Computed values

Compound, Space group, Functional, Remark, Result
AuSrAs, P-6m2, r2SCAN, -, frequency of the lowest Γ-point optical mode (negative values denote imaginary frequencies) 41.58 cm-1
LaMnAlO4, P3, r²SCAN+U, -, mean atomic volume 11.0 Å³/atom
MgP2O6, P-31m, PET-OMAD-S (machine-learned potential), without LO-TO splitting, highest Γ-point phonon frequency 887 cm-1
Mg4Rh7As6, Im-3m, r2SCAN, -, phonon energy at 50% accumulation of the 77 K electrical resistivity 17 meV
IrRuSr8O12, R-3, SevenNet-l3i5 (machine-learned potential), -, Hill-averaged shear modulus G_H 42.55 GPa; Young's modulus (Voigt–Reuss–Hill average) 110.6 GPa; highest Γ-point phonon frequency of the simulation cell 539.2 cm-1; formation energy referenced to the R-3c phases of Sr4IrO6 and Sr4RuO6 -0.094 meV per atom; Hill-averaged Poisson ratio 0.299; longitudinal sound speed in the polycrystalline material 5.025 km/s
VW2Nb3, P4/mmm, SevenNet-0 (machine-learned potential), -, frequency of the lowest Γ-point optical mode (negative values denote imaginary frequencies) 53.92 cm-1
Bi3O2SeSCl, I4mm, HSE06, -, calculated energy gap 1.28 eV
Hf5Si3/AlGaN2 (0001), -, r2SCAN, -, interfacial energy γ 0.40 J/m2